Simulation summary

C₁₀H₂₁NO₇ in P2₁, no. 4 by r2SCAN+rVV10 → convex hull distance ΔE_hull 155 meV atom⁻¹, cohesive energy per atom 4.36 eV/atom, crystal density 1.45 g/cm³
tetragonal CuGaSe₂(110)/cubic GaAs(110) interface by r2SCAN+rVV10 with HSE06 band edges → E_v(CuGaSe₂) - E_v(GaAs) -0.309 eV, E_c(CuGaSe₂) - E_c(GaAs) -0.251 eV
Al₈Sc₃Y in R3m, no. 160 by r²SCAN → partial DOS of Y 4d states at E_F per eV and Y atom 0.92, partial DOS of Sc 3d states at E_F per eV and Sc atom 1.05, partial DOS of Al 3p states at E_F per eV and Al atom 0.24
AlMn₃Te₆ in Pm, no. 6 by HSE06 → calculated band gap in one spin channel 1.52 eV
MgSb2O4 in P42/mbc, O vacancy, site 8h at 0.13 0.4 0 by DD-RSH-CAM (remark: further charges may be stable) → (0/2+) transition level above the valence band 2.56 eV, (0/2+) transition level below the conduction band 1.70 eV
AlDy₂RbO₅ in R32, no. 155 by r²SCAN → crystal density 6.34 g/cm³
α-quartz silicon dioxide, complex formed by Si-site Mg and Si-site P by HSE06 (remark: the host may rearrange around Mg_Si(0)) → binding energy of the complex (energy released on pairing) for neutral pair from neutral constituents 6.17 eV
GaMo in P4/nmm, no. 129 by r²SCAN → Ga quadrupolar coupling constant C_Q (absolute value) 33.9 MHz, highest-frequency Ga NQR line 16.9 MHz
Ag₃NSeO₃ in R3c, no. 161, N-on-O antisite defect by DD-RSH-CAM → (1-/0) acceptor level above the valence band 1.46 eV, (1-/0) acceptor level below the conduction band 1.12 eV
Ru₂NiSr₆O₁₂ in C2/m, no. 12, at a temperature of 300 K by r2SCAN+U → cubic anharmonic force as a percentage of the harmonic force at classical thermal displacements 15, % of heat-carrying phonon scattering from 4ph processes 15
Be₃ZnSe₄ in P4̄3m, no. 215, Zn-on-Se antisite defect by DD-RSH-CAM → (1+/2+) double donor level above the valence band 1.82 eV, (1+/2+) double donor level below the conduction band 2.17 eV, (0/1+) donor level above the valence band 2.65 eV, (0/1+) donor level below the conduction band 1.34 eV, (1-/0) acceptor level above the valence band 2.93 eV, (1-/0) acceptor level below the conduction band 1.07 eV
Ir₂Si/Si(100) interface, with segregated N by r2SCAN with HSE06 band edges (remark: this method failed its lab check) → Schottky barrier Φ_n 0.79 eV, Schottky barrier Φ_p 0.33 eV